crystal; space group; system; theory; remark; result
CaMgPt2P2; Pmc2_1, #26; -; DFT (r2SCAN); -; "elastic constant (C44) 90.1 GPa; elastic constant (C55) 29.0 GPa; elastic constant (C66) 7.3 GPa"
ordered Ga0.6Al0.4As0.8Sb0.2; Cm, #8; -; DFT-LDA; -; calculated band gap 0.53 eV
Rb4Bi4O11F; P4/mmm, #123; -; r2SCAN+rVV10; -; "spin polarisation of the current, negative for the minority spin 0.00 %; root-mean-square Fermi velocity 8.05 10⁵ m/s; lowest plasma frequency of any direction 1.38 eV; resistivity times mean free path 61.7 10⁻¹⁶ Ω m²; resistivity times mean free path, along the best axis 47.8 10⁻¹⁶ Ω m²; resistivity times mean free path, along the worst axis 146.1 10⁻¹⁶ Ω m²"
NaTlNpCl6; P-31c; -; r2SCAN+rVV10; -; site moments (Np) 2.87 μB
Cu2MoSe4; P-42m, #111; -; r2SCAN+rVV10; -; energy of formation -0.39 eV per atom
β-antimony tetroxide; -; C_O defect, Wyckoff site 8f, x = 0.19, y = 0.45, z = 0.68; hybrid DFT (HSE06); further charges may be stable; "transition level above valence band (-1/-2) 2.22 eV; transition level below conduction band (-1/-2) 1.29 eV"
film of LaCu2 on InP (100); -; -; DFT (r2SCAN); -; interface energy -1.35 J/m²
rhombohedral Al2O3 (01-12) grown on RbBr (110); -; -; r2SCAN+rVV10 with HSE06 band edges; -; "valence offset (film less substrate) -0.76 eV; conduction offset (film less substrate) 2.08 eV"
BaAg2Se2; Pnma, #62; -; r2SCAN+rVV10; -; "highest phonon frequency 191 cm-1; mean phonon frequency 99 cm-1; Debye temperature of the mean phonon frequency 190 K; widest phonon gap 0 cm-1; zero point energy 18.4 meV/atom; isochoric specific heat at 298 K 0.238 J/(g K)"
LaRh4Ge2; P4_2/mnm, #136; -; DFT (r2SCAN); -; density of states within about 0.4 eV of the Fermi level 0.654 states/eV per atom
Pd2TiIn; P6_3/mmc, #194; -; DFT (r2SCAN); -; "daylight through a 10 nm film 25 %; width of hyperbolic range 0.16 eV; mean interband ε2 from 800 to 2500 nm 34"
AgBiCr2O8; I-4, #82; N_O defect, Wyckoff 8g, x = 0.13, y = 0.74, z = 0.83, equilibrium with the decomposition phases; r2SCAN with HSE06 band edges; By its imaginary polar vibration the perfect crystal would distort at 0 K, and these numbers are for the undistorted form; "formation energy with Fermi level at valence band top (charge +3) 0.43 eV; formation energy with Fermi level at valence band top (charge +2) 1.37 eV; formation energy with Fermi level at valence band top (charge 0) 4.71 eV; formation energy with Fermi level at valence band top (charge -1) 5.70 eV"
AmClF; P4/nmm, #129; -; DFT (r2SCAN); -; "energy above hull 0.0 meV/atom; cohesive energy 4.72 eV/atom; density 8.38 g/cm³; formation energy with spin-orbit coupling -3.157 eV/atom"
LiNbO3-type PbZnO3; -; -; DFT (r2SCAN); -; "mean phonon frequency 296 cm-1; Debye temperature of the mean phonon frequency 569 K; widest phonon gap 0 cm-1; zero point energy 55.1 meV/atom; isochoric specific heat at 298 K 0.320 J/(g K)"
Ca2MnNbO6; P2_1/c, #14; -; hybrid DFT (HSE06); -; "electronic permittivity 4.81; refractive index 2.19; birefringence 0.080; reflectance below the gap 0.140; electronic polarisability 15.6 Å³ per formula unit"
InNb(PO4)2(SO4); Cc, #9; -; DFT (r2SCAN); -; "quadrupole coupling size (Nb) 61.9 MHz; highest NQR line (Nb) 10.1 MHz; field gradient Vzz (S) -2.79 ×10²¹ V/m²; field gradient's asymmetry (S) 0.48; quadrupole coupling size (S) 4.68 MHz; highest NQR line (S) 2.43 MHz"
Y2IrCu3Ga4; P-4m2; -; DFT (r2SCAN); -; "interband ε2 (0.5 eV) 90; interband ε2 (0.75 eV) 61; interband ε2 (1 eV) 37; interband ε2 (1.25 eV) 25; interband ε2 (1.5 eV) 21; interband ε2 (2 eV) 13"
tantalum trichloride; C2/m, #12; -; DFT (PBE); -; spin moment of Ta 0.00 μB
Pr3AlN; Pm-3m, #221; -; r2SCAN+rVV10; -; energy of formation -0.87 eV per atom
ordered CoGa0.5Al0.5; Fm-3m, #225; -; DFT (r2SCAN); -; "permittivity at 633 nm (ε1) 0.01; permittivity at 633 nm (ε2) 22"
Pd3Bi; P6_3/mmc, #194; -; DFT (r2SCAN); -; "states at the Fermi level per eV per atom of its element (Pd 4d) 0.53; states at the Fermi level per eV per atom of its element (Bi 6s) 0.17; states at the Fermi level per eV per atom of its element (Bi 6p) 0.64"
BaMgCu; I4/mmm, #139; -; DFT (r2SCAN); -; "absorption of a small sphere in water (400 to 700 nm) 36 μm²/μm³; absorption of a small sphere in water (700 to 1350 nm) 5.6 μm²/μm³"
GeIr2O6; P2_1/c, #14; -; DFT (r2SCAN); -; volume 10.2 Å³ per atom
AlAs (110) grown on AlP (110); -; -; hybrid DFT (HSE06); -; valence offset (film less substrate) 0.69 eV
PbSn2GeTe4; P2/m; -; r2SCAN+rVV10; -; "electron density of states mass 0.45 m_e; effective density of conduction states at 300 K 7.6e+18 per cm³; distance to the next conduction band 0.00 eV; hole mass 0.059 m_e; hole density of states mass 0.063 m_e; effective density of valence states at 300 K 3.9e+17 per cm³"
Ca2Sc4Sb3O2; I4/mmm, #139; -; DFT (r2SCAN); -; "mean Bader basin volume (Ca) 14.3 Å³; mean Bader basin volume (Sc) 11.7 Å³; mean Bader basin volume (Sb) 43.3 Å³; mean Bader basin volume (O) 14.7 Å³"
Zr3Nb3Ir2; Pmm2; -; DFT (PBEsol); -; "density of states within about 0.2 eV of the Fermi level 0.822 states/eV per atom; shear modulus (Hill average) 64.06 GPa; Young's modulus (Hill average) 173.0 GPa; Poisson's ratio (Hill average) 0.350; longitudinal speed of sound in a polycrystal 5.044 km/s; transverse speed of sound in a polycrystal 2.423 km/s"
Sr4AlNbO8; P2_1/c, #14; -; DFT (r2SCAN); -; "bulk over shear modulus 1.98; longitudinal sound speed 5.80 km/s; transverse sound speed 3.18 km/s; mean sound speed 3.55 km/s; Debye temperature 433 K; minimum lattice thermal conductivity 1.1 W/(m K)"
Mo3S4; R-3, #148; -; r2SCAN+rVV10; -; net moment 0.00 μB per atom
arsenopyrite-type rhodium diantimonide; -; -; DFT (r2SCAN); -; "vibrational free energy (50 K) 28 meV/atom; vibrational free energy (100 K) 24 meV/atom; vibrational free energy (200 K) 5 meV/atom; vibrational free energy (298 K) -26 meV/atom; vibrational free energy (600 K) -164 meV/atom; vibrational free energy (1000 K) -406 meV/atom"
Ag2HgGeTeSe3; Cm, #8; -; hybrid DFT (HSE06); -; calculated band gap 0.39 eV
Ru3Zn; P4/mmm; -; SCAN+rVV10; -; "density of states within about 0.2 eV of the Fermi level 1.064 states/eV per atom; mean Fermi velocity 3.990 10⁵ m/s"